Calculated properties

clinobarylite (BaBe2Si2O7) by DFT-r2SCAN -> me*[100] 0.44 m0, effective mass of electrons along the crystallographic c axis 0.47 m0, electron m* (∥ b) 0.48 m0
CsPuS2 (R-3m) by r2SCAN+rVV10 -> ab-plane effective electron mass 6.9 m0, effective mass of electrons along the crystallographic c axis 42 m0
Li1 S4 Tl1 Y2 (Cmcm) by DFT-r2SCAN -> me*[100] 0.33 m0, electron m* (∥ b) 0.90 m0, effective mass of electrons along the crystallographic c axis 4.1 m0
C38H30CuN4O4 (P-1) by r2SCAN+rVV10 -> conduction-band effective mass at 8° to the b direction 39 m0
Ba1 Ga1 Sb3 (Cc) by r2SCAN+rVV10 -> me* (17° from [10−1]) 0.37 m0, electron m* (∥ b) 0.41 m0, me* (20° from [101]) 0.51 m0
C4H12CoN2O6S2 (P21/c) by r2SCAN+rVV10 -> me*[100] 24 m0
magnesium boron nitride (P63/m) by DFT-r2SCAN -> ab-plane effective electron mass 0.31 m0, effective mass of electrons along the crystallographic c axis 0.40 m0
Ac2 Se2 Te1 (P-3m1) by r2SCAN+rVV10 -> ab-plane effective electron mass 0.50 m0, effective mass of electrons along the crystallographic c axis 0.38 m0